Calculations on Mg3Ni6Ga2 (space group Im-3m) with r2SCAN yield a σ_abs/V for a small spherical nanoparticle in water at λ = 400–700 nm of 20 μm²/μm³ and a σ_abs/V for a small spherical nanoparticle in water at λ = 700–1350 nm of 4.5 μm²/μm³.
With r2SCAN, we obtain for monoclinic Sn₃AgCa₃ (space group C2/m) an average volume per atom of 28.0 Å³ per atom.
Calculations on Ag5Fe4Ga3Se12 (space group P1) with r2SCAN yield a maximum local moment m_max of 3.55 Bohr magnetons, a saturation magnetic polarisation Js of 0.00 T and a magnetic energy difference ΔE = E_other − EFM (lowest-energy other order) of -172 meV per magnetic atom.
Calculations on Sc2ZrGa9 (space group P4/mmm) with r2SCAN yield a position of the reflectivity dip of 740 nm and a R_min at the reflectivity dip of 60 %.
With HSE06, we obtain for monoclinic InSe (space group C2/m) a theoretical single-layer band gap of 2.44 eV.
Calculations on IrSb3 (space group Im-3) (-2.4% biaxial strain in the (111) plane, other dimensions held) with SOGGA yield a theoretical direct band gap of 0.432 eV.
With r2SCAN+rVV10, we obtain for Ba2YInS5 (space group Cmc21) (at 300 K) a median speed of heat-carrying phonons along the highest-κ direction of 1.6 km/s and a median τ of heat-carrying phonons along the κ_max direction of 9.1 ps.
With r2SCAN+rVV10, we obtain for tetragonal RbCs₂H₃ (space group I4/mmm) a Rb quadrupolar coupling constant CQ (absolute value) of 4.37 MHz and a highest Rb NQR frequency of 2.18 MHz.
Calculations on the Sᵢ defect in rhombohedral HfS₂ (space group R3̄m) with DD-RSH-CAM yield a (2+/0) level relative to the valence band maximum of 0.66 eV, a (2+/0) level's depth below the conduction band minimum of 1.39 eV, a (0/2-) level relative to the valence band maximum of 1.96 eV and a (0/2-) level's depth below the conduction band minimum of 0.10 eV.
Calculations on the ZrZn₂/α-Ga₂O₃(0001) interface with r2SCAN with HSE06 band edges (remark: this method failed its lab check) yield a barrier height ΦBn of 0.39 eV and a barrier height ΦBp of 4.23 eV.
Calculations on tetragonal CuZrHf₂ (space group P4/mmm) with rSCAN yield a formation energy of -0.07 eV/atom.
With r2SCAN, we obtain for hexagonal Ga₃Ti₁₀Sb₃ (space group P6̄2m) a compression modulus of 123 GPa.
Calculations on FePdSbO6 (space group P-31c) with r2SCAN+U yield a square root of the per-axis mean-square displacement (MSD) of Fe at 0 K of 0.040 Å, a square root of the per-axis mean-square displacement (MSD) of Pd at 0 K of 0.028 Å, a square root of the per-axis mean-square displacement (MSD) of Sb at 0 K of 0.029 Å and a square root of the per-axis mean-square displacement (MSD) of O at 0 K of 0.052 Å.
Calculations on cubic Pb₄Mn (space group Im3̄m) with r2SCAN yield a wavenumber of the lowest-lying optical phonon at the Brillouin zone centre (negative if imaginary) of -30.97 1/cm.
Calculations on tetragonal RhCs₃F₇ (space group P4/mbm) with r2SCAN yield a mean Bader basin volume V_Bader of Cs of 34.7 Å^3, a mean Bader basin volume V_Bader of Rh of 10.3 Å^3 and a mean Bader basin volume V_Bader of F of 15.6 Å^3.
With r2SCAN+rVV10, we obtain for CdZnTe2 (space group I-42d) a ratio of bulk modulus to shear modulus of 2.54, a longitudinal elastic wave velocity (vl) of 3.53 km/s, a shear wave velocity of 1.79 km/s, an average sound velocity of 2.01 km/s, a T_Debye of 190 K and an amorphous limit of the lattice thermal conductivity of 0.40 W/(m·K).
Calculations on Mg4Rh5In (space group P4/mmm) with r2SCAN yield an imaginary part of the interband dielectric function at 3 eV of 8.4 and an imaginary part of the interband dielectric function at 5 eV of 6.7.
With r2SCAN, we obtain for cubic VMn₂Ge (100) (space group Fm3̄m) (terminated by 2 Mn over VGe) a vacuum work function of 3.48 eV.
Calculations on orthorhombic Sn₄CuPtLa₂ (space group Amm2) with r2SCAN yield a NN Cu–Sn separation of 2.51 Å, a NN Pt–Sn separation of 2.60 Å and a NN La–Sn separation of 3.44 Å.
With r2SCAN, we obtain for In2BiSbSe4 (space group P2/m) (-0.8% biaxial strain in the (001) plane) (remark: without LO-TO splitting) a highest-frequency Γ mode without LO–TO splitting of 138 1/cm.
Calculations on tetragonal MgSrSb (space group I4/mmm) with PET-OMat-S (machine-learned potential) yield a wavenumber of the lowest-lying optical phonon at the Brillouin zone centre (negative if imaginary) of 64.17 1/cm.
Calculations on orthorhombic Co₅La₁₂Sb (space group Immm) with r2SCAN yield a g(EF) of 0.80 per eV per atom.
With r2SCAN, we obtain for MgAl2GeO6 (space group C2/c) a ⟨q_Bader⟩(Mg) of 1.78 e, a ⟨q_Bader⟩(Al) of 2.58 e, a ⟨q_Bader⟩(Ge) of 2.45 e and a ⟨q_Bader⟩(O) of -1.56 e.
Calculations on tetragonal Rb₂SiBrCl₅ (space group I4mm) with r2SCAN+rVV10 yield a mean energy of the filled chlorine 3p states measured from the valence band edge of -2.03 eV.